Computed values

r²SCAN+U predicts that MgFe3B8O16 in C2 has a calculated band-gap energy of 3.53 eV.
HSE06 predicts that rhombohedral LaTlO2 in R-3m has a calculated smallest direct gap of 2.54 eV.
r2SCAN predicts that monoclinic InHg2AgS4 in Cm has a total magnetic moment per atom of 0.00 μB per atom.
r2SCAN predicts that monoclinic MnO(SO4)·H2O in C2 has a mass density of 2.99 g/cm3, an energy relative to competing phases of 33 meV per atom and an atomisation energy per atom of 4.20 eV per atom.
r²SCAN+rVV10 gives trigonal Ga2K2As2O7 in P-3m1 a formation enthalpy of -1.87 eV per atom.
PBEsol predicts that tetragonal Al2CuTi in P4/mmm has an orientationally averaged ρλ figure of merit of 12.96 10⁻¹⁶ Ω m², a basal-plane ρλ of 15.31 10⁻¹⁶ Ω m², a product of resistivity and electron mean free path along the c direction of 9.908 10⁻¹⁶ Ω m², a ν_VRH of 0.235, a speed of sound (longitudinal, polycrystalline) of 6.986 km/s and a transverse sound velocity v_t of the polycrystalline aggregate of 4.112 km/s.
PBE+D3(BJ) predicts that an ultrathin sheet of monoclinic SnHfSe2Te2 in Pm (number of layers: 1) has a cleavage energy E_cl of 0.36 J/m².
PBE+D3(BJ) gives an ultrathin sheet of rhombohedral NbBiC2 in R3m (number of layers: 1) a cleavage energy E_cl of 0.51 J/m².
MS2 gives B2 AlIr (external pressure of 2.5 GPa) an average volume per atom of 13.2 Å^3/atom.
DD-RSH-CAM with spin-orbit coupling gives monoclinic Cd3Hg2S4Cl2 in Cm an offset of the lowest direct gap above the band gap calculated with DD-RSH-CAM of 0.02 eV.
r2SCAN gives triclinic Sc16O21 in P-1 a calculated smallest direct gap of 0.73 eV.
HSE06 gives orthorhombic ZrZnLu2O6 in Cmc2_1 a formation enthalpy of -3.20 eV per atom.